## orthorhombic RuRb3O3 (Cmcm)
HSE06 results
computed electronic band gap: 2.45 eV

## tetragonal AgPt6Rh (P4/mmm)
HSE06 results
computed electronic band gap: 0.00 eV

## Ge(Se0.969O0.031)2 (I-42d), random mixed crystal
HSE06 results
computed electronic band gap: 2.42 eV

## Cd5Te4S (R3m)
r2SCAN results
computed electronic band gap: 0.78 eV

## hexagonal Al23Ta4 (P6_3/mmc), on the lattice of V4Al23
PBEsol results
computed electronic band gap: 0.00 eV

## Ni10Au2In3Bi (Pmmm)
r2SCAN results
computed electronic band gap: 0.00 eV

## Ni0.667Mg0.333Ta2O6 (P4_2/mnm), random mixed crystal
HSE06 results
computed electronic band gap: 4.43 eV

## monoclinic Ce6C2NCl3 (C2/m)
HSE06 results
computed electronic band gap: 0.00 eV

## La2C2N4ClF (Pm)
vdW-DF-C09 results
computed electronic band gap: 3.21 eV

## rhombohedral CdPb3Se2Te2 (R-3m)
rev-vdW-DF2 results
computed electronic band gap: 0.55 eV

## scheelite-type VYO4, +2% uniaxial strain along [001], other dimensions held
r2SCAN results
computed electronic band gap: 3.18 eV
experiment: unstrained VYO4 (I41/amd): band gap 3.5 eV (host of activated phosphor)

## Sr2Au6Sn (Fm-3m)
HSE06 results
computed electronic band gap: 0.00 eV

## monoclinic YSeF (C2/m)
HSE06 results
computed electronic band gap: 2.60 eV

## monoclinic Al2Ga4AsSb5 (C2), -1% biaxial strain in the (001) plane
rev-vdW-DF2 results
computed electronic band gap: 0.36 eV

## orthorhombic PtRh (Pmmn)
r2SCAN results
computed electronic band gap: 0.00 eV

## trigonal MoV5 (P-3m1), +1.2% biaxial strain in the (0001) plane
HISS results
remark: doubtful: it relaxed to a cell whose proportions differ from the given one's by over 8%
computed electronic band gap: 0.00 eV

## tetragonal MnRbSb (P4/nmm)
HSE06 results
computed electronic band gap: 1.75 eV

## trigonal Mg2SrSb2 (P-3m1)
r2SCAN results
computed electronic band gap: 1.36 eV

## tetragonal CdMg2O3 (I4/mmm)
HSE06 results
computed electronic band gap: 2.73 eV

## rhombohedral Cu4MgP2 (R-3m)
HSE06 results
computed electronic band gap: 0.00 eV

## hexagonal NbTaNa2O4 (P-6m2)
HSE06 results
computed electronic band gap: 2.08 eV

## monoclinic CoTlF4 (C2/c)
HSE06 results
computed electronic band gap: 2.75 eV

## monoclinic YBS3 (C2/m), +1.5% biaxial strain in the (001) plane
DD-RSH-CAM results
computed electronic band gap: 2.51 eV

## tetragonal AgSr2LiO4 (P4/mmm)
HSE06 results
computed electronic band gap: 2.13 eV